titanium(II) telluride in Pnma, #62 | r2SCAN | 3d-projected electron count per Ti site in the occupied bands: 3.0 | occupied Ti 3d band center relative to the Fermi level: -1.56 eV | 5s-projected electron count per Te site in the occupied bands: 1.7 | occupied Te 5s band center relative to the Fermi level: -12.26 eV | 5p-projected electron count per Te site in the occupied bands: 4.5 | occupied Te 5p band center relative to the Fermi level: -4.00 eV
cubic dipotassium hexabromoplatinate in Fm-3m, #225 | r2SCAN+rVV10 | 3p-projected electron count per K site in the occupied bands: 6.0 | occupied K 3p band center relative to the valence band maximum: -12.32 eV | 5d-projected electron count per Pt site in the occupied bands: 8.3 | occupied Pt 5d band center relative to the valence band maximum: -3.42 eV | 4p-projected electron count per Br site in the occupied bands: 5.4 | occupied Br 4p band center relative to the valence band maximum: -1.68 eV
IrPd2Sc4 in R-3m, #166 | r2SCAN | 3d-projected electron count per Sc site in the occupied bands: 1.8 | occupied Sc 3d band center relative to the Fermi level: -2.21 eV | 5d-projected electron count per Ir site in the occupied bands: 8.1 | occupied Ir 5d band center relative to the Fermi level: -2.93 eV | 4d-projected electron count per Pd site in the occupied bands: 9.2 | occupied Pd 4d band center relative to the Fermi level: -3.90 eV
AgHfRbTe3 in P2_1/m, #11 | r2SCAN+rVV10 | 4p-projected electron count per Rb site in the occupied bands: 6.0 | occupied Rb 4p band center relative to the valence band maximum: -11.78 eV | 4d-projected electron count per Ag site in the occupied bands: 9.9 | occupied Ag 4d band center relative to the valence band maximum: -4.68 eV | 5d-projected electron count per Hf site in the occupied bands: 2.8 | 5s-projected electron count per Te site in the occupied bands: 1.8
GaRh2Zn in P4/mmm, #123 | r2SCAN | 4d-projected electron count per Rh site in the occupied bands: 8.6 | occupied Rh 4d band center relative to the Fermi level: -2.38 eV | 3d-projected electron count per Zn site in the occupied bands: 10 | occupied Zn 3d band center relative to the Fermi level: -7.00 eV | 4s-projected electron count per Ga site in the occupied bands: 1.1 | occupied Ga 4s band center relative to the Fermi level: -7.47 eV
sodium aluminum hydroxycarbonate in Imma, #74 | r2SCAN | 2p-projected electron count per O site in the occupied bands: 5.0 | occupied O 2p band center relative to the valence band maximum: -3.05 eV
Zr6In2C in P4/mmm | r2SCAN | 2p-projected electron count per C site in the occupied bands: 3.3 | occupied C 2p band center relative to the Fermi level: -3.55 eV
CoMn2RhSi2Ti2 in P-4m2, #115 | r2SCAN | 4d-projected electron count per Rh site in the occupied bands: 8.3 | occupied Rh 4d band center relative to the valence band maximum: -3.98 eV | 3p-projected electron count per Si site in the occupied bands: 3.1 | occupied Si 3p band center relative to the valence band maximum: -4.47 eV
AgHgTeI in R3m | r2SCAN+rVV10 | 5p-projected electron count per Te site in the occupied bands: 4.8 | occupied Te 5p band center relative to the valence band maximum: -2.34 eV | 5p-projected electron count per I site in the occupied bands: 5.5 | occupied I 5p band center relative to the valence band maximum: -2.78 eV
BCLaNi in P4/nmm, #129 | r2SCAN | 5d-projected electron count per La site in the occupied bands: 1.9 | occupied La 5d band center relative to the Fermi level: -3.19 eV | 4f-projected electron count per La site in the occupied bands: 0.2 | occupied La 4f band center relative to the Fermi level: -2.10 eV | 3d-projected electron count per Ni site in the occupied bands: 8.8 | occupied Ni 3d band center relative to the Fermi level: -1.93 eV
C9H10HoN3O9 in P-1, #2 | r2SCAN+rVV10 | 2p-projected electron count per N site in the occupied bands: 3.3 | occupied N 2p band center relative to the valence band maximum: -4.77 eV | 1s-projected electron count per H site in the occupied bands: 0.5 | occupied H 1s band center relative to the valence band maximum: -6.38 eV
C28H32Cl2MnN8O2 in P-1 | r2SCAN+rVV10 | 2p-projected electron count per N site in the occupied bands: 3.3 | occupied N 2p band center relative to the valence band maximum: -6.23 eV | 1s-projected electron count per H site in the occupied bands: 0.6 | occupied H 1s band center relative to the valence band maximum: -7.58 eV | 3d-projected electron count per Mn site in the occupied bands: 5.2 | occupied Mn 3d band center relative to the valence band maximum: -1.97 eV
CuIn5LaNi in Imm2, #44 | r2SCAN | 5d-projected electron count per La site in the occupied bands: 2.1 | occupied La 5d band center relative to the Fermi level: -2.20 eV | 4f-projected electron count per La site in the occupied bands: 0.2 | occupied La 4f band center relative to the Fermi level: -1.28 eV | 3d-projected electron count per Ni site in the occupied bands: 8.9 | occupied Ni 3d band center relative to the Fermi level: -1.82 eV
Bi3GaS6 in Cmc21 | r2SCAN+rVV10 | 6s-projected electron count per Bi site in the occupied bands: 2.0 | occupied Bi 6s band center relative to the valence band maximum: -9.69 eV | 6p-projected electron count per Bi site in the occupied bands: 2.1 | 4s-projected electron count per Ga site in the occupied bands: 1.0 | occupied Ga 4s band center relative to the valence band maximum: -7.71 eV | 4p-projected electron count per Ga site in the occupied bands: 1.7
Fe2GaY in Pmma, #51 | r2SCAN | 4d-projected electron count per Y site in the occupied bands: 2.2 | occupied Y 4d band center relative to the Fermi level: -2.28 eV | 3d-projected electron count per Fe site in the occupied bands: 6.8 | occupied Fe 3d band center relative to the Fermi level: -2.43 eV | 4s-projected electron count per Ga site in the occupied bands: 1.3 | occupied Ga 4s band center relative to the Fermi level: -6.75 eV
AlCoCuTa in F-43m, #216 | r2SCAN | 5d-projected electron count per Ta site in the occupied bands: 4.2 | occupied Ta 5d band center relative to the Fermi level: -3.08 eV | 3d-projected electron count per Co site in the occupied bands: 7.9 | occupied Co 3d band center relative to the Fermi level: -2.23 eV | 3d-projected electron count per Cu site in the occupied bands: 9.7 | occupied Cu 3d band center relative to the Fermi level: -4.00 eV